First-principles data

* Y₂PdAg (space group P4/mmm), +2% biaxial strain in the (110) plane: optPBE-vdW (remark: doubtful) mean Fermi velocity 4.549 10⁵ m/s, energy relative to the unstrained cell 5.984 meV/atom
* CV2 (space group P-3m1): HISS (remark: doubtful) mean Fermi velocity 3.147 10⁵ m/s